According to r2SCAN+U, CsFeUO₅ (P3̄m1, No. 164) has a volume of the unit cell (16 atoms) of 291.8 Å³.
According to r2SCAN, trisodium orthoborate (Na₃BO₃) (Pmmn, No. 59) has a volume of the unit cell of 167.7 Å³ and a number of formula units Z of 2.
At the r2SCAN level, Li₂Cu₃Al (P6̄2m, No. 189) shows a volume of the unit cell of 75.12 Å³ and a number of formula units Z of 1.
At the MACE-MPA-0 (machine-learned potential) level, Ni₄Au₂Cu₃ (C2/m, No. 12) shows a volume of the unit cell (Z = 2) of 231.4 Å³.
According to MACE-MPA-0 (machine-learned potential), ilmenite lithium metaniobate has a volume of the unit cell (hexagonal axes) of 352.5 Å³ and a number of atoms in the cell of 30.
At the HSEsol level, K₂AuSb (Cmcm, No. 63) shows a volume of the unit cell of 531.2 Å³ and a number of formula units Z of 4.
At the EAM (force field) level, TaMo₂Cu₆Al₃ (Cmmm, No. 65) (remark: doubtful: it relaxed to a cell whose proportions differ from the given one's by over 8%) shows a volume of the unit cell of 342.1 Å³ and a number of atoms in the cell of 24.
At the PBEsol level, MgRuSn₂O₆ (C2/m, No. 12) shows a volume of the unit cell (Z = 2) of 230.7 Å³.
At the PBEsol level, Ga₂Al₂AsSb₃ (R3m, No. 160) shows a volume of the unit cell (hexagonal axes) of 653.9 Å³, a number of formula units Z of 3 and a volume per atom of 27.25 Å³.
According to r2SCAN+rVV10, CaBiO2I (I4mm) has a volume of the unit cell of 210.2 Å³, a number of atoms in the cell of 10 and a volume per atom of 21.02 Å³.
At the PBEsol level, Sc2HfWO (P4/mmm) shows a volume of the unit cell (5 atoms) of 80.64 Å³ and a volume per atom of 16.13 Å³.
At the r2SCAN level, L12 ZrRh₃ shows a volume of the unit cell (4 atoms) of 60.66 Å³ and a volume per atom of 15.16 Å³.
According to MACE-MPA-0 (machine-learned potential), Sr₂FeO₃ (Immm, No. 71) has a volume of the unit cell (12 atoms) of 187.0 Å³ and a volume per atom of 15.59 Å³.
According to EAM (force field), Pd₅AuAg₂ (P2/m, No. 10) has a volume of the unit cell (8 atoms) of 124.1 Å³.
At the r2SCAN level, Ta₁₁InSi₂₄ (C2, No. 5) shows a volume of the unit cell (Z = 2) of 1053 Å³.
According to r2SCAN, FeRuSi2 (P21) has a volume of the unit cell of 98.16 Å³ and a number of formula units Z of 2.
According to PET-MAD-S 1.6+D3(BJ) (machine-learned potential), AlBNSb (P6̄m2, No. 187) has a volume of the unit cell of 73.22 Å³, a number of formula units Z of 1 and a volume per atom of 18.30 Å³.
According to r2SCAN+D4+SOC, AsPTe₃ (C2/m, No. 12) has a volume of the unit cell (20 atoms) of 548.6 Å³.
According to PET-MAD-S 1.6 (machine-learned potential), barium metastannate (BaSnO₃) (C2/m, No. 12) has a volume of the unit cell (20 atoms) of 333.6 Å³.
At the PET-OMAD-S (machine-learned potential) level, EuGe2-type CaSi2 (P-3m1) shows a volume of the unit cell (3 atoms) of 62.03 Å³ and a volume per atom of 20.68 Å³.
According to PET-OMat-S (machine-learned potential), Re₃Fe₃Pt₂ (Amm2, No. 38) has a volume of the unit cell (Z = 2) of 219.6 Å³.
According to r2SCAN+rVV10, Sn₃SeI₂Br₂ (P3̄m1, No. 164) has a volume of the unit cell of 275.3 Å³ and a number of atoms in the cell of 8.
According to PBEsol, Ca₂Pd₄SiGeAs₂ (Amm2, No. 38) has a volume of the unit cell of 360.7 Å³ and a number of formula units Z of 2.
At the r2SCAN+rVV10 level, Rb2TlLaCl6 (P21/c) shows a volume of the unit cell (20 atoms) of 678.2 Å³ and a volume per atom of 33.91 Å³.